Simulation summary

Task: estimate the r2SCAN+rVV10 with HSE06 band edges result for interstitial cadmium in Cd$_3$BeTe$_4$ in I$\bar{4}$2m, No. 121 (remark: further charges may be stable).
Answer: (2+/+) level relative to the valence band maximum 1.02 eV, (2+/+) level's depth below the conduction band minimum 1.05 eV, (+/0) level relative to the valence band maximum 1.26 eV and (+/0) level's depth below the conduction band minimum 0.80 eV

Task: estimate the HSE06 result for the strontium–tungsten complex (Sr$_{\mathrm{Hf}}$–W$_{\mathrm{Hf}}$) in HfZrO$_4$ in Pc, No. 7 (alloy in an ordered configuration) (remark: some electrons of Sr_Hf–W_Hf(-5) may be the host's own; Sr_Hf–W_Hf(-5) may not be converged; some electrons of Sr_Hf–W_Hf(-6) may be the host's own; Sr_Hf–W_Hf(-6) may not be converged).
Answer: (5-/6-) level relative to the valence band maximum 5.47 eV and (5-/6-) level's depth below the conduction band minimum 0.11 eV